DFT results

Bi7 Na15 Nd12 O36 (P1, no. 1) was studied in r2SCAN+rVV10 (remark: 4f moments left out), where its magnetic moment equals 0.00 μB/formula unit.
Heusler Ru2CrGe was studied in r2SCAN meta-GGA, where its total magnetic moment equals 0.00 μB/formula unit.
Within r2SCAN meta-GGA, B1 S3 Sc4 (Cmmm, no. 65) is found to have a magnetic moment of 0.00 μB/formula unit.
Within r2SCAN meta-GGA, Co3 Fe3 Si2 (R3m, no. 160) is found to have a magnetic moment of 11.00 μB per formula unit.